γ-Ge3N4 in Fd-3m by BLYP -> conventional cell volume 595.3 Å³, number of formula units Z 8
tetragonal RbCdIn6 in P4/mmm by r²SCAN+rVV10 -> volume of the conventional unit cell (Z = 1) 232.9 Å³, volume per atom 29.11 Å³
triclinic Si3GeN4O2 in P1 by MACE-MPA-0 (machine-learned potential) -> conventional cell volume (10 atoms) 126.7 Å³
tetragonal RbMg4Sb3 in P4/mmm by DFT-r2SCAN -> conventional cell volume 250.8 Å³, number of atoms in the cell 8, volume per atom 31.35 Å³
pyrite-type tin dioxide by rigid-ion Morse (force field) -> unit cell volume 133.3 Å³, number of formula units Z 4
orthorhombic ordered SrIn0.75Al0.25 in Pmm2 by DFT (LDA) -> cell volume V 252.5 Å³, number of atoms in the cell 8
orthorhombic Mg2ScSn3 in Cmmm by r²SCAN+D3(BJ)-ATM -> conventional cell volume (Z = 2) 270.7 Å³, volume per atom 22.55 Å³
orthorhombic MgAgGa in Pmma by DFT-r2SCAN -> cell volume 108.7 Å³, number of atoms in the cell 6
Cu2Ga2SSe3 in C2 by PET-OMAD-S (machine-learned potential) -> volume of the unit cell 329.9 Å³, number of atoms in the cell 16
tetragonal Ba2GeO4 (barium orthogermanate) in I4/mmm by DFT-PBEsol -> volume of the unit cell 206.5 Å³, number of formula units Z 2
triclinic Hg7InS6Cl5 in P-1 by rVV10 -> volume of the unit cell 994.8 Å³, number of formula units Z 2
tetragonal VTa2NbC4 in P4/mmm by DFT-r2SCAN -> unit cell volume (8 atoms) 85.63 Å³, volume per atom 10.70 Å³
tetragonal Sc4FeRh5 in P4/mmm by DFT-r2SCAN -> unit cell volume 158.9 Å³, number of atoms in the cell 10, volume per atom 15.89 Å³
monoclinic Tl2MoO4 (thallium molybdate) in C2 by DFT-r2SCAN -> unit cell volume 546.6 Å³, number of atoms in the cell 28
MoSe2 in P-6m2 by r²SCAN+rVV10 -> unit cell volume 67.80 Å³, number of atoms in the cell 3
monoclinic AgGaGe2Se6 in Cc by r²SCAN+rVV10 -> cell volume 1054 Å³, number of formula units Z 4, volume per atom 26.35 Å³
triclinic Na2YAuI5Br in P1 by DFT-PBEsol -> volume of the conventional unit cell 362.3 Å³, number of formula units Z 1
orthorhombic Sr4Ga3Si in Pmm2 by DFT-PBEsol -> cell volume V (Z = 1) 236.2 Å³
rhombohedral Sr9Bi3Ir8O36 in R3 by DFT-r2SCAN -> unit cell volume (hexagonal axes) 2586 Å³, number of formula units Z 3, volume per atom 15.39 Å³
Ba2Ag3InSb4 in P-4m2 by r²SCAN+rVV10 -> cell volume (10 atoms) 281.0 Å³, volume per atom 28.10 Å³
Sn2GeAs2 in P-3m1 by DFT-r2SCAN -> unit cell volume 287.8 Å³, number of atoms in the cell 10
monoclinic KIrBr2F4 in C2/c by DFT-r2SCAN -> volume of the unit cell (Z = 4) 673.9 Å³
orthorhombic MoSi2C3 in Imm2 by DFT-PBE -> unit-cell volume (12 atoms) 136.5 Å³, volume per atom 11.38 Å³
tetragonal NaBiS2 (sodium bismuth sulfide) in P4/mmm by DFT-r2SCAN -> cell volume V (4 atoms) 91.05 Å³